Calculated properties

Within r²SCAN+rVV10, C5H3CuIN3S [P21/c] is found to have a bulk over shear modulus of 2.84, a longitudinal sound speed of 2.85 km/s, a transverse sound speed of 1.40 km/s, a mean sound speed of 1.57 km/s, a Debye temperature of 191 K and a minimum lattice thermal conductivity of 0.52 W/(m K).